Calculated properties

At the PBEsol level, NiPtAg₄Cu₁₀ (Pm) shows a volume of the conventional unit cell (Z = 1) of 207.6 Å³.
According to r2SCAN, CsKTi₂O₁₂I₂ (C2) has a volume of the unit cell of 597.7 Å³, a number of formula units Z of 2 and a volume per atom of 16.60 Å³.
At the r2SCAN level, KInTe₂ (I4/mcm) shows a volume of the conventional unit cell (Z = 4) of 563.1 Å³ and a volume per atom of 35.19 Å³.
At the WC level, CrMo₇N₈ (P3m1) shows a unit cell volume of 156.1 Å³, a number of atoms in the cell of 16 and a volume per atom of 9.754 Å³.
At the LDA level, In3GaN4 (P-4m2) shows a cell volume V of 113.5 Å³, a number of atoms in the cell of 8 and a volume per atom of 14.18 Å³.
According to r2SCAN, RhPd₁₅Bi₄ (P4/mmm) has a unit cell volume of 334.8 Å³ and a number of atoms in the cell of 20.
At the PW91 level, In₂CrO₆ (P3̄1m) shows a cell volume of 105.1 Å³ and a number of atoms in the cell of 9.
At the PBE level, C14 Laves phase TaCo₂ shows a cell volume (Z = 4) of 152.2 Å³.
At the SevenNet-l3i5 (machine-learned potential) level, InGa₂PAs₂ (P3m1) shows a volume of the conventional unit cell (Z = 1) of 147.4 Å³.
At the PBEsol level, K₂ZrCl₄Br₂ (I4/m) shows a unit-cell volume (18 atoms) of 527.5 Å³.
At the vdW-DF-cx level, MgCdSSe (Pmm2) shows a volume of the conventional unit cell (4 atoms) of 104.1 Å³.
According to r²SCAN+U, CsRb2PuF6 (P21/c) has a unit-cell volume (20 atoms) of 463.2 Å³.
According to MS1, disodium hexafluorotitanate (P3̄1m) has a unit-cell volume of 116.8 Å³ and a number of formula units Z of 1.
At the LDA level, ZnSiN2 (R3m) shows a cell volume V (hexagonal axes, Z = 3) of 122.0 Å³.
At the vdW-DF2 level, TiSeS (P3m1) shows a unit cell volume of 142.3 Å³ and a number of atoms in the cell of 6.
According to r2SCAN, Ta₂ZrAsP₂ (Amm2) has a conventional cell volume of 207.9 Å³, a number of formula units Z of 2 and a volume per atom of 17.32 Å³.
At the r2SCAN level, LaNb₃O₉ (P2₁2₁2₁) shows a cell volume V (Z = 4) of 634.4 Å³ and a volume per atom of 12.20 Å³.
According to PBE+D3(BJ), B₂NP (P3m1) has a cell volume of 117.9 Å³ and a number of formula units Z of 3.
According to r2SCAN, Li₅Ni₃O₈ (P2/c) has a unit cell volume of 255.7 Å³ and a number of atoms in the cell of 32.
At the rev-vdW-DF2 level, In3Al2P5 (I-4m2) shows a unit cell volume of 474.5 Å³ and a number of formula units Z of 2.
According to r2SCAN, Sc₆Ir₇Ga₁₆ (Fm3̄m) has a volume of the unit cell (116 atoms) of 1884 Å³.
According to PBE, CdI2-type magnesium diiodide (P3̄m1) has a conventional cell volume (Z = 1) of 120.2 Å³.
At the MACE-MPA-0 (machine-learned potential) level, copper thiogallate (R3̄m) shows a conventional cell volume (hexagonal axes, Z = 3) of 235.5 Å³.
At the RPBE level, LuCd₄O(BO₃)₃ (Cm) shows a cell volume (Z = 2) of 454.7 Å³ and a volume per atom of 12.63 Å³.